| Formula | Space group | Method | Result |
|---|---|---|---|
| FeNbTa$_4$ | C2/m, no. 12 | DFT (r2SCAN) | cell volume (Z = 2) 201.6 Å³ |
| MgSe$_2$Sn$_2$Te | Fmm2, no. 42 | OFR2 | unit cell volume 628.1 Å³; number of atoms in the cell 24; volume per atom 26.17 Å³ |
| GeHf$_5$Sn$_2$Zr | Amm2, no. 38 | SevenNet-0 (machine-learned potential) | volume of the unit cell 388.7 Å³; number of atoms in the cell 18 |
| BaClF | Pnma | r²SCAN0 | unit cell volume 269.6 Å³; number of atoms in the cell 12 |
| AlFe$_3$Si$_2$ | P4/mmm, no. 123 | DFT (r2SCAN) | unit cell volume (6 atoms) 63.12 Å³; volume per atom 10.52 Å³ |
| Ag$_3$Sn$_4$ | Amm2, no. 38 | DFT (r2SCAN) | volume of the unit cell 321.7 Å³; number of atoms in the cell 14; volume per atom 22.98 Å³ |
| Ge$_3$Si$_2$Sn$_5$ | Cm, no. 8 | PET-MAD-S 1.6 (machine-learned potential) | cell volume V 565.0 Å³; number of formula units Z 2; volume per atom 28.25 Å³ |
| B$_{12}$Ta$_3$V$_2$ | P6/mmm, no. 191 | DFT (r2SCAN) | cell volume (17 atoms) 143.1 Å³ |
| BeCSnTe | I2$_1$2$_1$2$_1$, no. 24 | DFT (r2SCAN) | conventional cell volume 310.8 Å³; number of atoms in the cell 16 |
| Os$_3$Ti$_4$ | I4/mmm, no. 139 | DFT (r2SCAN) | conventional cell volume 208.2 Å³; number of atoms in the cell 14 |
| AlSi$_3$W$_2$ | P4mm, no. 99 | DFT (r2SCAN) | volume of the conventional unit cell 82.86 Å³; number of atoms in the cell 6 |
| scandium monohydride | P4/nmm, no. 129 | vdW-DF3-opt2 | unit-cell volume (Z = 2) 52.84 Å³ |